DFT results

r2SCAN+rVV10 with HSE06 band edges gives V$_{\mathrm{Te}}$ in tetragonal Ag$_2$GaInTe$_4$ in I-4 (in the growth regime where the defect forms most readily) a defect formation energy of the +2 charge state for E$_F$ at the valence band edge of 1.67 eV, a defect formation energy of the +1 charge state for E$_F$ at the valence band edge of 2.38 eV, a defect formation energy of the 0 charge state for E$_F$ at the valence band edge of 1.98 eV, a defect formation energy of the -1 charge state for E$_F$ at the valence band edge of 2.47 eV and a defect formation energy of the -2 charge state for E$_F$ at the valence band edge of 3.35 eV.
r2SCAN+rVV10 with HSE06 band edges predicts that V$_{\mathrm{Ba}}$ in tetragonal BaTe$_2$ in I4/mcm (in the growth regime where the defect forms most readily) (remark: further charges may be stable) has a defect formation energy of the 0 charge state for E$_F$ at the valence band edge of 1.36 eV, a defect formation energy of the -1 charge state for E$_F$ at the valence band edge of 1.41 eV and a defect formation energy of the -2 charge state for E$_F$ at the valence band edge of 1.59 eV.